| Crystal | Theory | Work of separation W_sep [J m-2] | Shortest interatomic distance across the interface [angstrom] | Interfacial dipole [eV] |
|---|---|---|---|---|
| Cs2S(001) (Pnma) on top of Cu2ZnGeSe4(001) (I-42m) | r²SCAN+rVV10 | 0.660 | 2.18 | -2.28 |